Mg2CrF6 (space group P42/mnm) was studied in r2SCAN+U, where its volume of the unit cell (Z = 2) equals 205.6 Å³. TiNi6Ga (space group P4/mmm) was studied in DFT-r2SCAN, where its volume of the unit cell (8 atoms) equals 89.59 Å³. CaAl2C2 (space group P-3m1) was studied in r2SCAN+rVV10, where its volume of the unit cell equals 64.50 Å³ and its number of atoms in the cell equals 5. alpha-cristobalite SiO2 (space group P41212) was studied in CHGNet 0.3.0 (machine-learned potential), where its volume of the unit cell equals 186.2 Å³ and its number of formula units Z equals 4. Sm3(BO3)S3 (space group P-1) was studied in DFT-r2SCAN, where its volume of the unit cell equals 348.0 Å³ and its number of atoms in the cell equals 20. Within DFT-PBEsol, TaNb5N6 (space group Amm2) is found to have a volume of the unit cell (Z = 2) of 255.5 Å³. Within DFT (LDA), Y2InGaO6 (space group P-6m2) is found to have a volume of the unit cell of 129.5 Å³ and a number of formula units Z of 1. Within DFT-r2SCAN, Au5Cu2 (space group C2/c) is found to have a volume of the unit cell (28 atoms) of 447.5 Å³ and a volume per atom of 15.98 Å³. Within MS-PBEl, zinc-blende boron arsenide is found to have a volume of the unit cell of 111.0 Å³ and a number of formula units Z of 4. Within DFT-r2SCAN, ThIr2B2 (space group I4/mmm) is found to have a volume of the unit cell (10 atoms) of 149.4 Å³. GaAlAs2 (space group Pmm2) was studied in PET-OMAD-S (machine-learned potential), where its volume of the unit cell equals 273.8 Å³, its number of formula units Z equals 3 and its volume per atom equals 22.82 Å³. Within PET-OMat-S+D3(BJ) (machine-learned potential), InGa3Se4 (space group Pm) is found to have a volume of the unit cell of 205.0 Å³ and a number of formula units Z of 1. Within TPSS, Rh6SnSb (space group Fm-3m) is found to have a volume of the unit cell (Z = 4) of 484.0 Å³. Within r2SCAN+rVV10, MnSb2Se5 (space group P21/c) is found to have a volume of the unit cell of 792.6 Å³, a number of formula units Z of 4 and a volume per atom of 24.77 Å³. φ-AgIn2 was studied in DFT-PBE, where its volume of the unit cell equals 280.9 Å³ and its number of atoms in the cell equals 12. Li2SeCl6 (space group P42/mnm) was studied in r2SCAN+rVV10, where its volume of the unit cell equals 384.3 Å³, its number of atoms in the cell equals 18 and its volume per atom equals 21.35 Å³. Zr3NbN4 (space group Cmmm) was studied in PET-MAD-S 1.6 (machine-learned potential), where its volume of the unit cell (Z = 2) equals 189.4 Å³. Within DFT-PBEsol, Heusler TiRu2Al is found to have a volume of the unit cell of 218.6 Å³, a number of formula units Z of 4 and a volume per atom of 13.67 Å³. Ta2NbAlB8 (space group P6/mmm) was studied in DFT-r2SCAN, where its volume of the unit cell (12 atoms) equals 108.4 Å³ and its volume per atom equals 9.030 Å³. Within DFT-r2SCAN, Hf5Ga2C3 (space group R-3m) is found to have a volume of the unit cell (hexagonal axes) of 464.7 Å³, a number of formula units Z of 3 and a volume per atom of 15.49 Å³. Au2Al3 (space group P-3m1) was studied in DFT (LDA), where its volume of the unit cell equals 85.80 Å³ and its number of atoms in the cell equals 5. Zr3TaN (space group Pm-3m) was studied in MS0, where its volume of the unit cell equals 89.90 Å³, its number of formula units Z equals 1 and its volume per atom equals 17.98 Å³. TiNbRu4Co2 (space group Pmm2) was studied in DFT-r2SCAN, where its volume of the unit cell equals 107.1 Å³ and its number of formula units Z equals 1. Within r2SCAN+rVV10, ordered Hf0.5Zr0.5Ag5 (space group I4/mmm) is found to have a volume of the unit cell of 425.1 Å³ and a number of atoms in the cell of 24. α-CsPbI3 (space group Pm-3m) was studied in DFT (LDA), where its volume of the unit cell (Z = 1) equals 234.5 Å³. BaLu2O4 (space group Cmcm) was studied in MACE-MPA-0 (machine-learned potential), where its volume of the unit cell equals 425.7 Å³, its number of atoms in the cell equals 28 and its volume per atom equals 15.21 Å³. Within DFT-r2SCAN, Ag9Au (space group P4/m) is found to have a volume of the unit cell of 173.2 Å³ and a number of atoms in the cell of 10. Within DFT (LDA), Bi4Se3O4 (space group Amm2) is found to have a volume of the unit cell (Z = 2) of 427.7 Å³. Ca4TeSI2 (space group P2/m) was studied in PET-OMat-S (machine-learned potential), where its volume of the unit cell (Z = 1) equals 245.6 Å³. copper was studied in DFT-r2SCAN, where its volume of the unit cell (4 atoms) equals 45.84 Å³. D022 zirconium trialuminide was studied in optB88-vdW, where its volume of the unit cell equals 144.0 Å³ and its number of atoms in the cell equals 8. Sc2InAlN4 (space group Cmmm) was studied in PET-OMat-S (machine-learned potential), where its volume of the unit cell equals 178.7 Å³ and its number of formula units Z equals 2.